Simulation summary

With HSE06, we obtain for tetragonal FePt3Cu2 [P4/mmm, #123] a unit cell volume of 82.58 Å³ and a number of formula units Z of 1.

Calculations on tetragonal La2Pd4GeSb3 [P-4m2, #115] with mBEEF yield a volume of the conventional unit cell (Z = 1) of 215.0 Å³.

Calculations on rhombohedral Al2PSb [R3m, #160] with PET-OMAD-S (machine-learned potential) yield a conventional cell volume (hexagonal axes, 12 atoms) of 293.7 Å³.

With r²SCAN, we obtain for tetragonal Fe2CoIr9 [P4/mmm, #123] a conventional cell volume of 164.5 Å³, a number of atoms in the cell of 12 and a volume per atom of 13.71 Å³.

With PET-OMat-S+D3(BJ) (machine-learned potential), we obtain for Ti2Ni2InP [R3m] a unit cell volume (hexagonal axes, Z = 3) of 272.4 Å³.

Calculations on rhombohedral antimony telluride [R-3m, #166] with LDA yield a volume of the conventional unit cell (hexagonal axes) of 470.4 Å³, a number of atoms in the cell of 15 and a volume per atom of 31.36 Å³.

With r²SCAN, we obtain for monoclinic Li2FeVO4 [Cm, #8] a volume of the unit cell (Z = 2) of 138.6 Å³.

With PBE, we obtain for monoclinic CoFe [C2/m, #12] a unit cell volume of 182.4 Å³ and a number of formula units Z of 8.

Calculations on hexagonal Cs4RbNaAs2 [P-6m2, #187] with r2SCAN+rVV10 yield a unit cell volume of 335.5 Å³ and a number of formula units Z of 1.

Calculations on orthorhombic Mg3ZnO4 [Cmmm, #65] with PBE yield a unit cell volume of 156.0 Å³ and a number of atoms in the cell of 16.

Calculations on Zn2Lu2AlGaSe2Te6 [P1] with SevenNet-l3i5 (machine-learned potential) yield a conventional cell volume of 463.4 Å³ and a number of atoms in the cell of 14.

Calculations on Zr2W2C3 [C2/m] with PBE0 yield a cell volume (14 atoms) of 181.4 Å³.